Calculated properties

crystal; symmetry; functional; result
rhombohedral CoPt₃; #166; r2SCAN; quadrupole asymmetry parameter for cobalt 0.00
cubic Ca₁₂MgAg₆; #204; r2SCAN; quadrupole asymmetry parameter for silver 0.13